DFT results

MoWB (space group Cmcm) by PET-MAD-S 1.6 (machine-learned potential) => wavenumber of the lowest-lying optical phonon at the Brillouin zone centre (negative if imaginary) 122.4 cm⁻¹